First-principles data

Formula & Symmetry & Theory & Result \\
\hline
monoclinic Li₂MgRuO₄ & P2/m, monoclinic & DFT (r2SCAN) & electron effective mass in a direction tilted 4 degrees from the c axis 2.3 m_e; electron mass in a direction 4° away from the perpendicular to the b–c plane 4.6 m_e; electron mass parallel to the b-axis 5.2 m_e \\
orthorhombic LaMoN₃ & Ama2, orthorhombic & DFT (r2SCAN) & a-axis electron effective mass 0.31 m_e; electron effective mass along [001] 0.63 m_e; electron mass parallel to the b-axis 0.93 m_e \\
monoclinic Tl₂Ce₂TiS₆ & C2/m, monoclinic & r²SCAN+rVV10 & electron effective mass along [001] 1.9 m_e; electron mass parallel to the b-axis 4.2 m_e; effective electron mass along a* 7.2 m_e \\
triclinic Y₃AuS₆ & P1̄, triclinic & DFT (r2SCAN) & electron effective mass in a direction tilted 10 degrees from the c axis 0.49 m_e; conduction-band effective mass at 11° to the b direction 0.66 m_e; electron mass in a direction 14° away from the perpendicular to the b–c plane 7.1 m_e \\
K7CaY2B15O30 & R32 & DFT (r2SCAN) & effective mass of conduction electrons within the a–b plane 0.66 m_e; electron effective mass along [001] 0.64 m_e \\
MgNb4VO12 & P1 & r²SCAN+U & m_e* at 10° from [11̄0] 1.6 m_e; electron effective mass at 12° from c* 2.7 m_e; m_e* at 7° from [110] 6.3 m_e \\
monoclinic Ba₂TeO₅ & C2/c, monoclinic & DFT (r2SCAN) & electron effective mass at 3° from c* 0.48 m_e; effective mass m_n* for electrons 3° away from the a axis 0.63 m_e; electron mass parallel to the b-axis 0.75 m_e \\
Cu2PdF8 & P21/c & DFT (r2SCAN) & electron effective mass along [001] 6.5 m_e \\
BaAgF5 & C2/c & DFT (r2SCAN) & electron mass parallel to the b-axis 3.4 m_e; electron mass in a direction 12° away from the perpendicular to the b–c plane 10 m_e \\
Ba3As2S8 & P-3m1 & r²SCAN+rVV10 & effective mass of conduction electrons within the a–b plane 0.34 m_e; electron effective mass along [001] 0.73 m_e \\
monoclinic K₂PuO₂F₄ & C2/m, monoclinic & DFT (r2SCAN) & electron mass parallel to the b-axis 16 m_e \\
rhombohedral KSeF₆ & R3̄m, rhombohedral & DFT (r2SCAN) & effective mass of conduction electrons within the a–b plane 7.6 m_e; electron effective mass along [001] 6.6 m_e \\